DFT results

Cu3TiTa3O11 (C2) (temperature: 300) was studied in Boltzmann equation in the hybrid HSE06, where its average lattice thermal conductivity at 300 K from the Boltzmann transport equation (HSE06) equals 2.07 W m-1 K-1, its mean relative phonon linewidth at 300 K (BTE, HSE06) equals 3.25 % and its coherence fraction κC/κL at 300 K (HSE06, BTE) equals 37.09 %.
Within r2SCAN, CoPdNi₄ (Cmmm) is found to have a length of lattice vector a of 3.612 Å, a b-axis lattice constant of 10.73 Å, a c of 3.535 Å, a crystallographic density Dx of 9.696 g/cc, a mean NN distance of 2.472 Å and a minimum first-shell distance around Co of 2.527 Å.
CaGaGe (P6₃/mmc) was studied in r2SCAN, where its electrical resistivity at 300 K equals 110.0 uOhm cm.
Cs₃AgF₆ (I4/mmm) was studied in HSE06, where its computed electronic band gap equals 2.06 eV.
Within r2SCAN, MgRhGe (P4/nmm) is found to have an interband ε2 averaged over 800–2500 nm of 17.
CsTl₂CdCl₅ (I4/mcm) was studied in r2SCAN+rVV10, where its Cs root mean square displacement (1D RMSD) at 0 K equals 0.052 Å, its Tl root mean square displacement (1D RMSD) at 0 K equals 0.051 Å, its Cd root mean square displacement (1D RMSD) at 0 K equals 0.049 Å and its Cl root mean square displacement (1D RMSD) at 0 K equals 0.070 Å.
Within HSE06, C₁₅H₁₁ClN₄ (P1̄) is found to have a computed electronic band gap of 2.82 eV.
Within MACE-MPA-0 (machine-learned potential), CrGeF₆ (R3̄) is found to have a VRH shear modulus G of 21.86 GPa, an E_VRH of 49.57 GPa, a polycrystalline Poisson's ratio ν (Hill average) of 0.134, a speed of sound (longitudinal, polycrystalline) of 3.955 km s⁻¹, a polycrystalline shear wave velocity of 2.571 km s⁻¹ and a Debye temperature ΘD from the average sound velocity of 340.5 K.
L21 Au₂MnAl was studied in r2SCAN, where its computed SOC-corrected band gap equals 0.00 eV.
SrBeSbH (P3m1) (+3% uniaxial deformation along [0001]) was studied in LDA, where its frequency of the lowest Γ-point optical mode (negative values denote imaginary frequencies) equals 123.9 cm⁻¹.
Within r2SCAN+U, NiNb₂O₆ (P321) is found to have a maximum spin moment within an atomic sphere of 1.69 Bohr magnetons.
YFeSi (Pnma) was studied in r2SCAN, where its shortest Fe–Si bond length equals 2.45 Å and its shortest Y–Si bond length equals 2.92 Å.
Mo₂O₃ (Pbcn) was studied in HSE06, where its computed minimum direct band gap equals 0.59 eV.
Within LDA, the (112̄0) facet of Ba₂AgSi (R3m) (9.1 Å thick film) is found to have a work function Φ of 1.87 eV.
Within r2SCAN+U, NiAsO2 (R-3m) is found to have a color coordinate L* of 75, an a* value of 0.00, a CIELAB b* of 10 and a chroma C* of 10.
Within r2SCAN, Ce₆B₂C₃Br₃ (P2/m) is found to have an unscreened Drude ħω_p of 1.08 eV, a smallest eigenvalue of the unscreened plasma frequency tensor of 0.43 eV, a lowest plasmon energy of 10.81 eV, a total solar absorptance of an opaque surface of 64 %, a visible light transmittance of a 10 nm film of 51 % and a hyperbolic spectral bandwidth Δ(ħω) of 0.00 eV.
Within HSE06, Rb₂Ce₂ZrSe₆ (C2/m) is found to have a computed minimum direct band gap of 2.74 eV.
Within r2SCAN+rVV10, Cs2LiYBr6 (Fm-3m) is found to have a computed electronic band gap of 4.53 eV. In experiments on Cs2LiYBr6 (Fm-3m), the band gap is 5.7 eV.
Nb₆VMo (I4/mmm) was studied in r2SCAN, where its shortest Nb–Mo bond length equals 2.79 Å, its shortest Nb–V bond length equals 2.79 Å and its first-neighbor distance r(Nb–Nb) equals 2.83 Å.
HoZnAsO (P4/nmm) was studied in r2SCAN (remark: 4f levels left out), where its hull distance equals 0.0 meV per atom and its crystallographic density Dx equals 7.88 g/cc.
TaW₃ (R3̄m) was studied in r2SCAN, where its Ta 5d partial density of states at the Fermi level per eV per Ta atom equals 0.22 and its W 5d partial density of states at the Fermi level per eV per W atom equals 0.25.
CaIn₂As (Amm2) was studied in r2SCAN+rVV10, where its formation energy equals -0.59 eV per atom.
C14H12N2O3S (P-1) was studied in r2SCAN+rVV10, where its number of electrons in occupied 2p states per C atom equals 2.8, its centroid of the occupied C 2p PDOS (E_VBM = 0) equals -5.41 eV, its number of electrons in occupied 1s states per H atom equals 0.7, its centroid of the occupied H 1s PDOS (E_VBM = 0) equals -6.35 eV, its number of electrons in occupied 2p states per O atom equals 4.7 and its centroid of the occupied O 2p PDOS (E_VBM = 0) equals -4.80 eV.
Within r2SCAN+rVV10, Ba₆IrO₂ (C2/m) is found to have a formation energy of -1.25 eV per atom.